Calculated properties

compound	symmetry	case	functional	remark	result
monoclinic CaHfGe2O7	C2	electrons in the conduction band	HSE06+SOC	-	S (900 K, doping 1e+18 cm⁻³) -536 μV K⁻¹; S (900 K, doping 1e+19 cm⁻³) -339 μV K⁻¹; S (900 K, doping 1e+20 cm⁻³) -157 μV K⁻¹
tetragonal Y4RhAu3	P4/mmm	-	r²SCAN	-	shear modulus 33.4 GPa; Young's modulus 90.2 GPa; Poisson's ratio 0.35; crystallographic density Dx 9.79 g/cm³; bulk modulus (K) 99.6 GPa; A^U 0.03
tetragonal Ba2Pd4Bi3Sb	P-4m2	-	HSE06	-	computed electronic band gap 0.00 eV
triclinic AgIn3Se5	P1	-	r2SCAN and r2SCAN+rVV10	-	largest electro-optic tensor element rij 7.06 pm/V; max. electro-optic FOM (n³r) 149 pm/V; largest electro-optic n³r normalised to the permittivity along the field 13.2 pm/V
alpha-ditantalum carbide	-	single platinum impurity atom	r²SCAN	it replaces Ta	enthalpy of dissolution per solute atom at saturation 2.59 eV; volume change -1.8 Å³ per solute atom
orthorhombic Ag2GeSe2S	Cmc2_1	(100) facet, top layer Se, then Ag	r2SCAN+rVV10	-	change in distance of the outermost Se atoms from the slab midplane on relaxation 0.07 Å
tetragonal Cd3Ir2Ag	P4/mmm	-	GGA-PBEsol	-	density of electronic states g(E) within roughly 0.2 eV on either side of the Fermi level 0.369 states/eV per atom; G_VRH 41.74 GPa; Young's modulus (Voigt–Reuss–Hill average) 114.5 GPa; elastic stiffness constant C11 163.8 GPa; elastic stiffness constant C12 145.4 GPa; elastic stiffness constant C13 138.2 GPa
cubic GaTi4S8	F-43m	-	r²SCAN	-	magnetic moment per atom 0.00 Bohr magnetons per atom
hexagonal Fe3In	P6_3/mmc	spins up-up-down	rMS-RPBEl	-	density of electronic states g(E) within roughly 0.2 eV on either side of the Fermi level 0.877 states/eV per atom; electron spin polarization in an energy window around EF -1.69 %; highest spin moment of any atom 2.511 Bohr magnetons
SrMg4Si3	P4/mmm	-	r²SCAN	-	compression modulus 57 GPa
C7H3ClN2O2	P-1	at 1.5 GPa	HSE06+D3(BJ)	-	computed electronic band gap 3.68 eV
orthorhombic ordered Sr0.5Ca0.5RuO3	Pmc2_1	-	r²SCAN	-	average Bader volume per Sr atom 15.0 Å3; average Bader volume per Ca atom 11.4 Å3; average Bader volume per Ru atom 10.6 Å3; average Bader volume per O atom 11.7 Å3
amorphous Hf62Y20Mg18 oxynitride with 30% N	-	-	r2SCAN+rVV10	a learned potential made the glass	high-frequency dielectric constant ε∞ 4.87; zero-frequency dielectric constant 20.9
hexagonal LaNiP	P6_3/mmc	-	r²SCAN	-	ρλ product along the least favorable axis 71.6 ×10⁻¹⁶ Ω m²
rhombohedral RbAg2InBr6	R3	-	r2SCAN+rVV10	-	electron effective mass m* 0.36 m_0
tetragonal Y5Ag4In	P4/mmm	-	r²SCAN	-	optical absorption per unit volume of a small spherical particle in water between 400 and 700 nm 24 μm²/μm³; optical absorption per unit volume of a small spherical particle in water between 700 and 1350 nm 8.5 μm²/μm³
monoclinic K4Mo2O6S2·3H2O	C2/c	-	r²SCAN	-	b-axis electron effective mass 3.2 m_0; electron effective mass along [100] 5.5 m_0
amorphous La0.6Ca0.4O1.3/GaN	-	-	r2SCAN with hybrid band edges	a learned potential made the glass	valence-edge offset (hole barrier) 0.214 eV
monoclinic Eu3NbO6	P2_1/c	(10-1) facet, top layer O, then O and O	r²SCAN	-	surface energy γ 0.97 J/m²
orthorhombic CsSnF3 (cesium trifluorostannate)	Pnma	free holes	r2SCAN+SOC	-	maximum S²σ/τ at room temperature 10 ×10¹⁰ W/(m K² s); maximum S²σ/τ at 600 K 21 ×10¹⁰ W/(m K² s); maximum S²σ/τ at 900 K 29 ×10¹⁰ W/(m K² s)
KNbOBr2Cl2	C2	-	r2SCAN+rVV10	-	effective mass of electrons in the layer plane 1.6 m_0; electron DOS mass mde 4.3 m_0; CB effective density of states at room temperature 2.3e+20 cm^-3; energy of the next conduction band above the lowest one 0.58 eV; effective hole mass 1.8 m_0; effective mass of holes within the layers 1.4 m_0
orthorhombic ordered Ag2Te0.5Se0.5	Amm2	-	r²SCAN	-	solar-weighted absorptance of an optically thick sample 65 %; visible light transmission (VLT) through a 10 nm film 47 %; spectral width of the hyperbolic regime 0.00 eV; ⟨ε2^inter⟩ (800–2500 nm) 7.1
tetragonal Ca2MgNi4Al3	P-4m2	-	MACE-MPA-0 (machine-learned potential)	-	lowest Γ-point phonon frequency excluding acoustic modes (imaginary reported as negative) 29.53 cm⁻¹
rhombohedral ordered SnS0.4Se0.4Te0.2	R3m	-	r²SCAN	-	lowest Γ-point phonon frequency excluding acoustic modes (imaginary reported as negative) 30.40 cm⁻¹
hexagonal NiMoSb2	P6_3/mmc	-	BEEF-vdW	-	ΔEf 0.03 eV per atom
R-3m RbTbS2(10-14) on F-43m ScNiSb(110)	-	-	r2SCAN+rVV10	-	work of separation 0.73 J/m²; shortest nearest-neighbour distance across the interface 2.42 Å; interfacial dipole -1.26 eV
monoclinic K2Tb2ZrSe6	C2/m	-	r2SCAN+rVV10	-	b-axis electron effective mass 0.44 m_0; conduction-band effective mass 4° off the bc-plane normal 0.72 m_0; electron effective mass along a direction 4° from [001] 1.6 m_0
orthorhombic Sc3MnC3	Cmcm	-	r²SCAN	-	average Bader volume per Sc atom 10.2 Å3; average Bader volume per Mn atom 14.7 Å3; average Bader volume per C atom 15.6 Å3
tetragonal Ga2Se2Te	I4_1md	+4.5% biaxial strain in the (100) plane	GGA-PBEsol	-	lowest Γ-point phonon frequency excluding acoustic modes (imaginary reported as negative) 30.68 cm⁻¹
Co58Mn9B33 metallic glass (at.%)	-	-	r²SCAN	a learned potential made the glass	phonon heat capacity Cv(500 K) in the harmonic approximation 0.539 J/g·K; phonon heat capacity Cv(600 K) in the harmonic approximation 0.551 J/g·K
orthorhombic CaNb6Ga	Pmma	-	r²SCAN	-	crystallographic density Dx 6.97 g/cm³; energy relative to competing phases 46 meV per atom; E_coh per atom 5.54 eV per atom; electronic density of states at the Fermi level N(EF) 1.15 per eV per atom
Ir (110)/YOF (0001), fit 2	-	-	r2SCAN+rVV10	this method failed a lab check: work of separation	work of separation 0.686 J/m²